Simulation summary

Task: estimate the r²SCAN+U result for CaCu2O4 (Pbcm) (temperature: 300, grain: 50).
Answer: phonon thermal conductivity κ_ph in the direction where it is highest, from the Boltzmann equation with r2SCAN+U at 300 K 13.37 W m-1 K-1, average lattice thermal conductivity of the isotopically pure crystal at 300 K (BTE, r2SCAN+U) 9.31 W m-1 K-1, four-phonon contribution to the total scattering rate of heat-carrying phonons at 300 K (BTE, r2SCAN+U) 4.8 %, r2SCAN+U BTE phonon MFP at 50% thermal conductivity accumulation at 300 K 35.7 nm, a-axis lattice thermal conductivity κ_lat at 300 K (r2SCAN+U, phonon BTE) 6.42 W m-1 K-1 and κ_lat,b (300 K, BTE, r²SCAN+U) 7.75 W m-1 K-1